{"formula": "Cr3Pd12Cu", "sg": "P4/mmm, no. 123", "xc": "r2SCAN meta-GGA", "bulk modulus [GPa]": 170}